Calculated properties

Task: estimate the r2SCAN+rVV10 result for TlCm5Se8 in I-4.
Answer: magnitude of the Cm spin magnetic moment with spin-orbit coupling 6.60 μ_B and net μ_spin (SOC) 6.84 μB per formula unit

Q: What does r2SCAN+U give for PuCa2NaBr8 in P2/m?
A: The Pu-projected spin moment magnitude from a calculation with spin-orbit coupling is 4.64 μ_B and the net μ_spin (SOC) is 4.85 μB per formula unit.

Q: What does DFT-r2SCAN give for LiPa2PuS4 in P2/m?
A: The Pu-projected spin moment magnitude from a calculation with spin-orbit coupling is 4.58 μ_B and the net μ_spin (SOC) is 2.99 μB per formula unit.

Q: What does DFT-r2SCAN give for FeZrSb in P63mc?
A: The Fe-projected spin moment magnitude from a calculation with spin-orbit coupling is 2.19 μ_B.

Task: estimate the r2SCAN+U result for ULaO4 in R-3m.
Answer: U-projected spin moment magnitude from a calculation with spin-orbit coupling 0.80 μ_B

Q: What does DFT-r2SCAN give for Am5As2O10Cl in C2/m?
A: The Am-projected spin moment magnitude from a calculation with spin-orbit coupling is 5.23 μ_B.

Task: estimate the DFT-r2SCAN result for FeNb5Ta2 in Pbam.
Answer: Ta-projected spin moment magnitude from a calculation with spin-orbit coupling 0.17 μ_B and Fe-projected spin moment magnitude from a calculation with spin-orbit coupling 2.02 μ_B

Q: What does DFT-r2SCAN give for Fe2Ta3 in P4/mmm?
A: The Fe-projected spin moment magnitude from a calculation with spin-orbit coupling is 1.69 μ_B and the net μ_spin (SOC) is 1.97 μB per formula unit.

Q: What does DFT-r2SCAN give for Np2Se in P-3m1?
A: The Np-projected spin moment magnitude from a calculation with spin-orbit coupling is 0.93 μ_B.